Computed values

I6Mg2Pb (space group Cm, #8)
functional: PBE+D3(BJ)
unit cell volume: 648.1 Å³
number of atoms in the cell: 18

Cu2K4STe2 (space group I-42m, #121)
functional: r²SCAN
unit cell volume: 1123 Å³
number of formula units Z: 4
volume per atom: 31.19 Å³